Task: estimate the LDA result for hexagonal TaSSe (space group No. 187).
Answer: cell volume V 118.3 Å³ and number of atoms in the cell 6

Q: What does LDA give for HfCo3Si4 (space group Pm)?
A: The unit-cell volume is 191.5 Å³ and the number of formula units Z is 2.

Q: What does PBE give for orthorhombic bismuth selenide chloride (space group No. 62)?
A: The unit cell volume (12 atoms) is 350.9 Å³.

Q: What does PET-OMat-S (machine-learned potential) give for Ga2Al3N5 (space group C2/m)?
A: The volume of the conventional unit cell is 178.8 Å³ and the number of atoms in the cell is 20.

Task: estimate the PBEsol result for trigonal WSi₄C₅ (space group No. 156).
Answer: unit cell volume (Z = 1) 108.1 Å³

Task: estimate the HSE06 result for orthorhombic Ca-Ag-Au-Ga compound Ca₂AgAu₅Ga₄ (space group No. 71).
Answer: unit cell volume (Z = 2) 472.4 Å³

Task: estimate the r²SCAN+rVV10 result for rhombohedral Mn₃Cr₄As₂Te₆ (space group No. 166).
Answer: unit-cell volume (hexagonal axes) 1021 Å³ and number of atoms in the cell 45

Task: estimate the r²SCAN+rVV10 result for monoclinic magnesium cadmium oxide MgCd₂O₃ (space group No. 9).
Answer: unit cell volume (24 atoms) 347.1 Å³